Computed values

Calculations on Ti2FeCo3Si2 (Pn-3m, no. 224) with r2SCAN meta-GGA yield a total magnetic moment of 3.00 μB/formula unit.
With PBEsol+SOC, we obtain for Cd3MnS3Se (Amm2, no. 38) (remark: another spin order may be lower) a net moment per formula unit of 5.00 μB.
Calculations on WTiV2S8 (C2/m, no. 12) with r2SCAN+rVV10 (remark: another spin order may be lower) yield a net magnetic moment of 3.20 μB per formula unit.
Calculations on LaNdRhIrO6 (R3, no. 146) with r2SCAN meta-GGA (remark: 4f moments left out) yield a magnetic moment of 0.00 μB per formula unit.
With r2SCAN meta-GGA, we obtain for Ba7ZnIr8F48 (P1, no. 1) (remark: the magnetic order is undecided) a magnetic moment of 8.00 μB per formula unit.
With HSE06 hybrid DFT, we obtain for KSmS2 (R-3m, no. 166) (remark: 4f moments left out) a net moment of 0.00 μB/formula unit.
With r2SCAN meta-GGA, we obtain for Bi4AuMo2ReO16 (P2) a net moment of 0.00 μB/formula unit.
With DFT (PBE), we obtain for Ni6Ga6Sb (Immm) a magnetic moment of 0.00 μB per formula unit.
With r2SCAN+rVV10, we obtain for Be5Sb2Te4 (I41/amd, no. 141) a magnetic moment of 0.00 μB per formula unit.
With DFT-LDA, we obtain for ThAl4C4 (I4/m, no. 87) a total magnetic moment per formula unit of 0.00 μB.
Calculations on Hf3AsN (Cmcm, no. 63) with r2SCAN meta-GGA yield a total magnetic moment per formula unit of 0.00 μB.
Calculations on LaRuSi2 (Cmcm, no. 63) with r2SCAN meta-GGA yield a net moment per formula unit of 0.00 μB.
With PBE0, we obtain for BiCrO3 (R32, no. 155) (remark: another spin order may be lower) a total magnetic moment per formula unit of 3.0 μB.
With r2SCAN+U, we obtain for K2Mn2O3(SeO3)2 (R3m, no. 160) a net moment per formula unit of 0.00 μB.
Calculations on Ta2Re2STe7 (P3m1, no. 156) with r2SCAN meta-GGA (remark: another spin order may be lower) yield a net moment per formula unit of 2.95 μB.
Calculations on Ag2MgSnSe4 (I-42m) with r2SCAN+rVV10 yield a net moment of 0.00 μB/formula unit.
With DFT (PBE), we obtain for Tl2VCS (P-6m2) (remark: another spin order may be lower) a total spin moment per formula unit of 0.85 μB.
Calculations on ZrSe2 (Fd-3m, no. 227) with r2SCAN+rVV10 yield a total magnetic moment of 0.00 μB per formula unit.
Calculations on high-pressure δ-V2O5 with r2SCAN+U+rVV10 yield a magnetic moment of 0.00 μB/formula unit.
Calculations on Mn2VS6 (C2/m, no. 12) with r2SCAN+rVV10 yield a total magnetic moment per formula unit of 0.00 μB.
With r2SCAN meta-GGA, we obtain for BaAl2Si2 (Cmcm, no. 63) a magnetic moment per formula unit of 0.00 μB.
With r2SCAN meta-GGA, we obtain for CaCu4Ag (Cmmm, no. 65) a magnetic moment of 0.00 μB/formula unit.
Calculations on BaSrHg2O4 (R-3m, no. 166) with HSEsol yield a magnetic moment per formula unit of 0.00 μB.
Calculations on Ba15Cu8MnO24 (P1, no. 1) with r2SCAN+U yield a net moment of 0.00 μB/formula unit.